compound  symmetry  system  theory  remark  result
HfO<sub>2</sub>  -  migration of the B interstitial, monoclinic, charge state +3  RPA+ on r2SCAN's orbitals  this method missed its lab check  migration barrier along [0 0 1] 0.54 eV
Nb2VB4  Immm  -  DFT-r2SCAN  -  elastic stiffness constant C<sub>44</sub> 217 GPa; elastic stiffness constant C<sub>55</sub> 214 GPa; elastic stiffness constant C<sub>66</sub> 232 GPa
Im-3m Ta(110) on F-43m HfPdSn(110)  -  -  r2SCAN+rVV10  -  minimum interfacial distance 2.76 angstrom; dipole-induced potential shift at the interface 0.85 eV
Nb3W2Si3C  P4/mmm  -  r2SCAN+rVV10  -  incompressibility 232 GPa
Bi<sub>2</sub>O<sub>2</sub>Se  C2/c, No. 15  free holes  r2SCAN+SOC  The undoped crystal's own electrons and holes change the coefficient by 10 μV/K or more up to 10¹⁸ per cm³ at 900 K, and the second set's often at heavier doping and lower temperature too. Those values hang on the gap, and on giving electrons and holes the same relaxation time. r2SCAN usually makes a gap too narrow. HSE06 gives these bands a gap of 1.41 eV  thermoelectric power at 600 K and a carrier density of 1e+18 cm⁻³ 763 μV/K; thermoelectric power at 600 K and a carrier density of 1e+19 cm⁻³ 565 μV/K; thermoelectric power at 600 K and a carrier density of 1e+20 cm⁻³ 368 μV/K; thermoelectric power at 600 K and a carrier density of 1e+21 cm⁻³ 180 μV/K
AgRhCa<sub>4</sub>  C2/c, No. 15  -  DFT-r2SCAN  -  shear elastic modulus 12.1 GPa; modulus of elasticity 32.1 GPa; Poisson's ratio σ 0.32; mass per unit volume 3.52 g cm⁻³; bulk modulus B 30.0 GPa; elastic anisotropy index Aᵁ 2.2
C<sub>22</sub>H<sub>30</sub>CuN<sub>4</sub>O<sub>14</sub>S<sub>2</sub>  P-1, No. 2  -  r2SCAN+rVV10  -  μ<sub>0M</sub> 0.018 T
BaGa2B2O7  Cmcm  at 600 K  DFT-r2SCAN  -  wavenumber below which vibrational modes carry 50% of the heat current 53 1/cm; wavenumber below which vibrational modes carry 90% of the heat current 253 1/cm
alpha-NaFeO2-type HfSrN<sub>2</sub>  R-3m, No. 166  C dopant on a N site  r2SCAN with HSE06 band edges  further charges may be stable  0–0 transition energy for hole capture starting from charge state -1 0.70 eV; Franck–Condon relaxation energy on hole trapping by the -1 charge state 0.43 eV; mean energy of the phonons coupled to hole capture by a centre of charge -1 44 meV; lower bound on the HR factor for hole capture at charge -1 9.8; classical activation barrier to radiationless hole capture at a centre of charge -1 0.04 eV
Mn<sub>2</sub>GdO<sub>5</sub>  Pbam, No. 55  -  r2SCAN+U  -  electron density-of-states effective mass 4.4 m_0; effective density of states in the conduction band at 300 K 2.3e+20 per cm³; gap to the next-higher conduction band in the same spin channel 0.00 eV; m<sub>h</sub>* 6.5 m_0; density of states effective mass of holes 6.8 m_0; effective density of states at the valence band edge at 300 K 4.5e+20 per cm³
BiMg2ScO6  R3  -  DFT-r2SCAN  without LO-TO splitting  top zone-centre optical mode 645 1/cm
SnCdN<sub>2</sub>  I-42d, No. 122  fixed CdGeN<sub>2</sub> cell  PET-MAD-S 1.6 (machine-learned potential)  -  lowest q = 0 optical phonon frequency ν<sub>opt</sub> (minus sign if imaginary) 93.80 1/cm